DFT results

compound  space group  functional  result
Ru2CoNi  R-3m  DFT (PBEsol)  volume of the unit cell (hexagonal axes, 12 atoms) 143.9 Å³
Mn3Se4  C2/m  r2SCAN meta-GGA  conventional cell volume (14 atoms) 296.2 Å³
CoNi  R-3m  EAM (force field)  unit-cell volume (hexagonal axes, Z = 3) 66.17 Å³
TiNi2Al  P4/mmm  HSE06 hybrid DFT  unit cell volume 50.96 Å³; number of formula units Z 1
KRb2P  Fm-3m  PET-OMat-S+D3(BJ) (machine-learned potential)  unit-cell volume 538.8 Å³; number of formula units Z 4
Ti2PdSi2  Immm  HSE06 hybrid DFT  volume of the unit cell 147.9 Å³; number of atoms in the cell 10; volume per atom 14.79 Å³
C7H12O2  P21  r²SCAN+rVV10  cell volume V (42 atoms) 338.9 Å³
Sr3Cu2Sc2O5S2  I4/mmm  r2SCAN meta-GGA  volume of the unit cell 429.8 Å³; number of formula units Z 2; volume per atom 15.35 Å³
Pt2Ni2GeSi3  Pm  DFT (PBE)  cell volume V 113.4 Å³; number of atoms in the cell 8
Ir5Cu2  Immm  PET-OMAD-S (machine-learned potential)  volume of the unit cell (14 atoms) 187.3 Å³
RbCrS2O6  P63mc  PBE+U  cell volume V (20 atoms) 323.2 Å³
B2AlN3  Imm2  PET-OMat-S (machine-learned potential)  cell volume (Z = 2) 88.50 Å³
MnF2  I4/mcm  DFT (PBE)  unit cell volume 289.4 Å³; number of atoms in the cell 24
Y9C  P63/mmc  r2SCAN meta-GGA  conventional cell volume 610.2 Å³; number of atoms in the cell 20; volume per atom 30.51 Å³
Hf2W7  P-3m1  PET-OMat-S (machine-learned potential)  cell volume 153.1 Å³; number of atoms in the cell 9
La2Ir4SnSi3  P-4m2  r2SCAN meta-GGA  unit cell volume (10 atoms) 185.5 Å³